Simulation summary

BaSbH (space group R3m) by PBEsol → cell volume (hexagonal axes) 260.9 Å³, number of atoms in the cell 9
BiAl2Te4 (space group I4/m) by r2SCAN+rVV10 → cell volume (14 atoms) 463.0 Å³